First-principles data

1. Zr₀.₂₅Hf₀.₇₅Se₃ [P2₁/m, #11], substitutionally disordered alloy: HSE06 computed band-gap energy 0.98 eV
2. amorphous Hf55Y45 oxide: r2SCAN with HSE06's shift (remark: a learned potential made the glass) computed E_g (Tauc) 5.464 eV, refractive index at 633 nm 2.052
3. LaCo₄B(21-31) slab [P6/mmm, #191]: r²SCAN surface energy 1.86 J/m2
4. ZnAlN [P1, #1]: r²SCAN atomic volume 12.1 Å³ per atom